Computed values

formula	functional	remark	result
Pnma PtSi(101) on P63/mmc LaSeF(10-12), fit 2	r²SCAN+rVV10	this method failed a lab check: work of separation	work of separation 1.10 J/m²
Fm-3m TiN(100) on R-3m KLaS2(10-14)	r²SCAN+rVV10	this method failed a lab check: work of separation	work of separation 0.607 J/m²
antimony telluride (0001) [R-3m] covered by HoHg (110) [Pm-3m]	r²SCAN+rVV10	this method failed a lab check: work of separation	work of separation 1.16 J/m²
Ti<sub>4</sub>O<sub>5</sub> (001) [I4/m] covered by iron (100) [Im-3m]	r²SCAN+rVV10	-	work of separation 3.61 J/m²; shortest distance across 2.00 Å; contact potential 1.72 eV